Formula	Space group	Functional	Minimum optical phonon frequency at q = 0 (r2SCAN, imaginary given as negative) [cm^-1]	Frequency of the top phonon branch at Γ at the r2SCAN level, ignoring LO-TO splitting [cm^-1]	Lowest phonon frequency at cell-doubling wave vectors from r2SCAN (negative values denote imaginary modes) [cm^-1]	r2SCAN most negative phonon frequency (0 if no imaginary modes) [cm^-1]	max. phonon freq. (r2SCAN) [cm^-1]	r²SCAN mean phonon frequency [cm^-1]
Ac2TeSe	R-3m	r2SCAN+rVV10, harmonic	81	169	45	0	171	100
CoNi2Si6	Immm	r2SCAN, harmonic	155	411	93	0	447	301